O3-potassium chromite was studied in r2SCAN+U+rVV10, where its conventional cell volume (hexagonal axes, Z = 3) equals 142.3 Å³.